Computed values

Within r2SCAN+rVV10, SnPbTe2 in P4/mmm is found to have a linear pressure coefficient of Eg of -69.7 meV/GPa, a calculated band gap volume deformation potential of 3.19 eV, a calculated volume deformation potential of the minimum direct band gap of 3.19 eV and a hydrostatic bulk modulus of 45.8 GPa.
Ti7Fe9O24 in P1 was studied in r2SCAN+U, where its linear pressure coefficient of Eg equals -17.7 meV/GPa, its calculated band gap volume deformation potential equals 3.23 eV, its calculated volume deformation potential of the minimum direct band gap equals 2.96 eV, its logarithmic volume derivative of the magnetic moment equals 0.09 and its hydrostatic bulk modulus equals 183 GPa.
Within r²SCAN, cubic perovskite praseodymium orthoaluminate (remark: 4f levels left out) is found to have a linear pressure coefficient of Eg of 6.5 meV/GPa, a calculated band gap volume deformation potential of -1.41 eV, a calculated volume deformation potential of the minimum direct band gap of -0.90 eV and a hydrostatic bulk modulus of 217 GPa.
C14H9ClN2 in P21 was studied in r2SCAN+rVV10, where its linear pressure coefficient of Eg equals -89.8 meV/GPa, its calculated band gap volume deformation potential equals 1.22 eV and its hydrostatic bulk modulus equals 13.6 GPa.
Within r²SCAN, Ta6Al8O27F in P1 is found to have a linear pressure coefficient of Eg of 5.8 meV/GPa, a calculated band gap volume deformation potential of -1.24 eV and a hydrostatic bulk modulus of 212 GPa.
ScSi4B18C in C2/m was studied in r²SCAN, where its linear pressure coefficient of Eg equals 2.2 meV/GPa, its calculated band gap volume deformation potential equals -0.41 eV, its calculated volume deformation potential of the minimum direct band gap equals -0.26 eV and its hydrostatic bulk modulus equals 184 GPa.
Within r2SCAN+rVV10, ErTlTe2 in R-3m (remark: 4f levels left out) is found to have a linear pressure coefficient of Eg of -143 meV/GPa, a calculated band gap volume deformation potential of 5.34 eV, a calculated volume deformation potential of the minimum direct band gap of 3.87 eV and a hydrostatic bulk modulus of 37.2 GPa.